First-principles data

Task: estimate the G0W0 from r2SCAN result for orthorhombic LuAP (atoms: as cut).
Answer: bandgap calculated with G0W0 8.85 eV

Q: What does G0W0 from r2SCAN give for SrBi2Te4 in R-3m?
A: The bandgap calculated with G0W0 is 1.22 eV.